Computed values

Q: What does r²SCAN+rVV10 give for Ba2CaBi2 in Cmc21 (T/K = 300)?
A: The median mean free path of heat-carrying phonons is 20 nm, the median heat-carrier speed is 1.2 km s⁻¹ and the median phonon lifetime (heat-carrying modes) is 15 ps.

Q: What does r²SCAN+rVV10 give for RbAl2Br8 in C2/m?
A: The Al quadrupolar coupling magnitude is 5.88 MHz and the highest Al NQR frequency is 1.76 MHz.

Q: What does r²SCAN+rVV10 give for AlO(NO3) in Pca21?
A: The volume is 10.6 Å³/atom.

Q: What does HSE06 give for Mg_Ga in Sr3Ga4O9 in P-1 (Wyckoff position 2i (0.39, 0.17, 0.8)) (remark: further charges may be stable)?
A: The trap level E_t − E_v (0/+) is 0.79 eV, the trap depth E_c − E_t (0/+) is 3.90 eV, the trap level E_t − E_v (−/0) is 0.96 eV and the trap depth E_c − E_t (−/0) is 3.73 eV.

Q: What does r²SCAN give for RuSi in Immm?
A: The Re(ε) at 633 nm is 16 and the imaginary part of the dielectric function at 633 nm is 11.

Q: What does optB88-vdW give for Nb3V2Cr in Cmmm (+3.6% biaxial strain parallel to (001))?
A: The density of states N(E) averaged over approximately E_F ± 0.2 eV is 1.405 states/eV per atom.

Q: What does r²SCAN+rVV10 give for Fm-3m HoN(100) on P4/nmm LaOF(100)?
A: The interface separation energy is 0.925 J/m^2, the shortest distance across the interface is 2.27 Å and the interfacial dipole energy is 1.03 eV.

Task: estimate the r²SCAN result for Lu3SbO7 in Cmcm.
Answer: magnetization M 0.00 μ_B/atom

Task: estimate the r²SCAN result for La5Pd2Bi in I4/mcm.
Answer: modulus of rigidity 11.0 GPa, Young's modulus 30.8 GPa, Poisson's ratio 0.40, density ρ 7.60 g/cm^3, bulk modulus B 50.0 GPa and A^U 0.48

Q: What does r²SCAN+rVV10 give for Rb6SeI2Cl2 in C2/m?
A: The zz component of the Se electric-field-gradient tensor in its principal axis system is 3.16 ×10²¹ V/m², the (V_xx − V_yy)/V_zz at the Se site is 0.28, the zz component of the I electric-field-gradient tensor in its principal axis system is -0.62 ×10²¹ V/m², the (V_xx − V_yy)/V_zz at the I site is 0.72, the I quadrupolar coupling magnitude is 10.3 MHz and the highest I NQR frequency is 2.86 MHz.

Q: What does r²SCAN give for Sc4Bi2O in I4/mmm?
A: The zz component of the Bi electric-field-gradient tensor in its principal axis system is 7.04 ×10²¹ V/m², the (V_xx − V_yy)/V_zz at the Bi site is 0.00, the Bi quadrupolar coupling magnitude is 71.8 MHz, the highest Bi NQR frequency is 12.0 MHz, the zz component of the O electric-field-gradient tensor in its principal axis system is 3.13 ×10²¹ V/m² and the (V_xx − V_yy)/V_zz at the O site is 0.00.

Measurements on ZnS (phase not stated) find a hole mass of 0.58 m_e.
Q: What does HSE06+SOC give for ZnS in P3m1?
A: The largest eigenvalue of the hole effective mass tensor is 2.7 m_e, the m*_DOS,h is 1.2 m_e and the effective density of states for holes at room temperature is 3.5e+19 cm⁻³.

Q: What does Boltzmann equation in the hybrid HSE06 give for beta-GaAlO3?
A: The wave-like tunneling fraction of κ_L at room temperature from the Boltzmann transport equation with HSE06 is 1.12 %, the max-to-min anisotropy ratio of the phonon thermal conductivity at room temperature from HSE06 BTE calculations is 1.86, the lowest directional lattice thermal conductivity at room temperature from the Boltzmann transport equation with HSE06 is 18.98 W/(m·K), the mean ratio of phonon linewidth to phonon frequency at room temperature from the Boltzmann equation with HSE06 force constants is 0.95 % and the orientation-averaged phonon thermal conductivity at room temperature calculated with the HSE06 hybrid functional is 25.6 W/(m·K).

Q: What does r²SCAN give for WRuIr2 in Ama2?
A: The zz component of the W electric-field-gradient tensor in its principal axis system is -7.58 ×10²¹ V/m², the zz component of the Ru electric-field-gradient tensor in its principal axis system is -4.73 ×10²¹ V/m², the (V_xx − V_yy)/V_zz at the Ru site is 0.05, the Ru quadrupolar coupling magnitude is 52.7 MHz and the highest Ru NQR frequency is 15.8 MHz.

Task: estimate the r²SCAN shifted to the HSE06 gap result for PbCrPa2O8 in Cmmm.
Answer: E_onset (direct absorption, α = 10/μm) 0.82 eV and maximum theoretical PV efficiency for a 0.5-micrometer-thick absorber (direct absorption only) 22.2 %

Q: What does r²SCAN give for Ba3PbF8 in I4/mmm?
A: The volume is 19.1 Å³/atom.

Q: What does r²SCAN give for Ca2PtSn2 in C2/m?
A: The modulus of rigidity is 31.5 GPa, the Young's modulus is 80.8 GPa, the Poisson's ratio is 0.28, the density ρ is 6.66 g/cm^3, the bulk modulus B is 62.2 GPa and the A^U is 0.22.

Q: What does HSE06 give for Li2PbSiSe2S2 in C2?
A: The theoretical smallest valence-to-conduction band separation at the same k-point is 2.72 eV, the theoretical band gap with SOC is 1.76 eV and the theoretical minimum vertical band gap in the presence of SOC is 1.93 eV.

Q: What does r²SCAN+rVV10 give for FeZnSb6 in C2/m?
A: The enthalpy of formation is 0.09 eV/atom.

Q: What does r²SCAN+rVV10 with HSE06 band edges give for LiF(100) [Fm-3m] grown on CuSbS2(001) [Pnma]?
A: The VBO (film − the substrate) is -4.47 eV and the CBO (film − the substrate) is 5.74 eV.

Measurements on NdS2 (tetragonal) find a density of 5.34 g/cm³.
Q: What does r²SCAN give for NdS2 in Pnma?
A: The density ρ is 5.21 g/cm^3 and the ΔE vs. competing phases is 0 meV/atom.

Task: estimate the r²SCAN+rVV10 result for C30H20Cl2 in P-1.
Answer: volume 10.1 Å³/atom

Task: estimate the r²SCAN result for V6CoRh5 in Immm.
Answer: minimum V–Rh interatomic distance 2.57 Å and minimum V–Co interatomic distance 2.59 Å

Task: estimate the r²SCAN+rVV10 result for KNa3Zr2Se6 in C2/m.
Answer: formation energy relative to the convex hull 26 meV/atom, cohesive energy 4.24 eV/atom and density ρ 4.27 g/cm^3

Q: What does r²SCAN, on the structure from r²SCANh, of the electrons alone, at long wavelengths give for CdSb2 in P41212?
A: The index of refraction computed with r²SCAN is 3.483 and the r2SCAN birefringence is 0.121.

Task: estimate the r²SCAN result for a slab cut parallel to the (11-20) plane of RbNaTlBi (thickness ≈ 11 Å, indices referred to the ordered cell, Li substituted for the outermost Na).
Answer: theoretical direct band gap 1.045 eV

Task: estimate the r²SCAN result for CuMgZnAlS4 in I-4.
Answer: direction-averaged optical dielectric constant 5.200, polarization-averaged long-wavelength refractive index 2.280 and double refraction (n_e − n_o) -0.027

Task: estimate the r²SCAN+rVV10 result for BiSbS3 in C2/m.
Answer: highest phonon frequency ω_max 324 cm-1 and highest zone-center longitudinal optical phonon frequency 324 cm-1

Q: What does r²SCAN give for Ni2Zn in P-3m1?
A: The Ni 3d electron count per atom (filled states) is 9.0, the normalized first moment of the occupied Ni 3d projected density of states about E_F is -1.69 eV, the Zn 3d electron count per atom (filled states) is 10 and the normalized first moment of the occupied Zn 3d projected density of states about E_F is -7.29 eV.

Task: estimate the r²SCAN result for CaPdSi in Pnma.
Answer: volume 18.9 Å³/atom

Q: What does r²SCAN+U give for Sr3YFe2O8 in Cm?
A: The hole effective mass along b is 2.2 m_e, the hole effective mass m_h* at 9° from the (100) normal is 3.5 m_e and the effective mass of holes at 9° to the c-axis is 5.0 m_e.

Q: What does r²SCAN give for ordered CaSe0.5S0.5 in R-3m?
A: The zz component of the Ca electric-field-gradient tensor in its principal axis system is 0.017 ×10²¹ V/m², the (V_xx − V_yy)/V_zz at the Ca site is 0.00, the Ca quadrupolar coupling magnitude is 0.017 MHz, the highest Ca NQR frequency is 0.004 MHz, the zz component of the Se electric-field-gradient tensor in its principal axis system is 1.56 ×10²¹ V/m² and the (V_xx − V_yy)/V_zz at the Se site is 0.00.